cubic perovskite lead metagermanate was studied in MACE-MPA-0 (machine-learned potential), where its unit cell volume equals 59.89 Å³ and its number of formula units Z equals 1.